Ga<sub>2</sub>Si<sub>2</sub>Sr<sub>3</sub> (#71) by r2SCAN meta-GGA (remark: metallic, and in good metals electrons carry most of the heat) -> bulk over shear modulus 1.31, longitudinal sound speed 4.87 km/s, transverse sound speed 2.99 km/s, mean sound speed 3.30 km/s, Debye temperature 328 K, minimum lattice thermal conductivity 0.67 W/(m K)
Ge<sub>8</sub>V<sub>11</sub> (#62) by r2SCAN meta-GGA (remark: metallic, and in good metals electrons carry most of the heat) -> bulk over shear modulus 1.27, longitudinal sound speed 6.11 km/s, transverse sound speed 3.79 km/s, mean sound speed 4.18 km/s, Debye temperature 514 K, minimum lattice thermal conductivity 1.3 W/(m K)
Mn2TiF8 (C2/m) by r²SCAN+U -> bulk over shear modulus 2.64, longitudinal sound speed 5.13 km/s, transverse sound speed 2.57 km/s, mean sound speed 2.89 km/s, Debye temperature 375 K, minimum lattice thermal conductivity 1.1 W/(m K)
Co<sub>2</sub>Ge (#62) by r2SCAN meta-GGA (remark: metallic, and in good metals electrons carry most of the heat) -> bulk over shear modulus 2.35, longitudinal sound speed 5.83 km/s, transverse sound speed 3.04 km/s, mean sound speed 3.40 km/s, Debye temperature 450 K, minimum lattice thermal conductivity 1.3 W/(m K)
La5Sc3 (Cmmm) by r2SCAN meta-GGA (remark: metallic, and in good metals electrons carry most of the heat) -> bulk over shear modulus 1.81, longitudinal sound speed 3.21 km/s, transverse sound speed 1.81 km/s, mean sound speed 2.01 km/s, Debye temperature 189 K, minimum lattice thermal conductivity 0.38 W/(m K)
Ga<sub>3</sub>Sc<sub>3</sub>Zn<sub>2</sub> (#63) by r2SCAN meta-GGA (remark: metallic, and in good metals electrons carry most of the heat) -> bulk over shear modulus 1.47, longitudinal sound speed 5.59 km/s, transverse sound speed 3.34 km/s, mean sound speed 3.70 km/s, Debye temperature 420 K, minimum lattice thermal conductivity 0.99 W/(m K)
Ga<sub>3</sub>GeRh<sub>4</sub> (#123) by r2SCAN meta-GGA (remark: metallic, and in good metals electrons carry most of the heat) -> bulk over shear modulus 3.65, longitudinal sound speed 5.14 km/s, transverse sound speed 2.30 km/s, mean sound speed 2.60 km/s, Debye temperature 323 K, minimum lattice thermal conductivity 0.95 W/(m K)
AuDyNi<sub>4</sub> (#216) by r2SCAN meta-GGA (remark: metallic, and in good metals electrons carry most of the heat) -> bulk over shear modulus 2.25, longitudinal sound speed 4.66 km/s, transverse sound speed 2.46 km/s, mean sound speed 2.75 km/s, Debye temperature 342 K, minimum lattice thermal conductivity 0.93 W/(m K)
AuGaTi (#216) by r2SCAN meta-GGA -> bulk over shear modulus 2.56, longitudinal sound speed 4.62 km/s, transverse sound speed 2.34 km/s, mean sound speed 2.62 km/s, Debye temperature 296 K, minimum lattice thermal conductivity 0.74 W/(m K)
AsNa<sub>3</sub>Se<sub>3</sub> (#198) by r²SCAN+rVV10 -> bulk over shear modulus 1.84, longitudinal sound speed 3.29 km/s, transverse sound speed 1.85 km/s, mean sound speed 2.06 km/s, Debye temperature 211 K, minimum lattice thermal conductivity 0.46 W/(m K)
SrAlBi (Pnma) by r²SCAN+rVV10 (remark: metallic, and in good metals electrons carry most of the heat) -> bulk over shear modulus 1.99, longitudinal sound speed 3.32 km/s, transverse sound speed 1.82 km/s, mean sound speed 2.03 km/s, Debye temperature 191 K, minimum lattice thermal conductivity 0.39 W/(m K)
SrCu3Si (P4/nmm) by r2SCAN meta-GGA (remark: metallic, and in good metals electrons carry most of the heat) -> bulk over shear modulus 2.67, longitudinal sound speed 4.60 km/s, transverse sound speed 2.30 km/s, mean sound speed 2.58 km/s, Debye temperature 296 K, minimum lattice thermal conductivity 0.76 W/(m K)
ordered Ba<sub>0.25</sub>Sr<sub>0.25</sub>Ca<sub>0.5</sub>Au (#166) by r2SCAN meta-GGA (remark: metallic, and in good metals electrons carry most of the heat) -> bulk over shear modulus 2.33, longitudinal sound speed 2.56 km/s, transverse sound speed 1.34 km/s, mean sound speed 1.50 km/s, Debye temperature 146 K, minimum lattice thermal conductivity 0.31 W/(m K)
zircon-type O<sub>4</sub>PSc by r2SCAN meta-GGA -> bulk over shear modulus 1.94, longitudinal sound speed 8.85 km/s, transverse sound speed 4.89 km/s, mean sound speed 5.45 km/s, Debye temperature 741 K, minimum lattice thermal conductivity 2.2 W/(m K)
Cu<sub>5</sub>S<sub>7</sub>Sn<sub>2</sub> (#5) by r2SCAN meta-GGA (remark: metallic, and in good metals electrons carry most of the heat) -> bulk over shear modulus 2.67, longitudinal sound speed 4.98 km/s, transverse sound speed 2.49 km/s, mean sound speed 2.79 km/s, Debye temperature 308 K, minimum lattice thermal conductivity 0.76 W/(m K)
P<sub>2</sub>V<sub>3</sub> (#83) by r2SCAN meta-GGA (remark: metallic, and in good metals electrons carry most of the heat) -> bulk over shear modulus 1.37, longitudinal sound speed 7.58 km/s, transverse sound speed 4.61 km/s, mean sound speed 5.09 km/s, Debye temperature 643 K, minimum lattice thermal conductivity 1.7 W/(m K)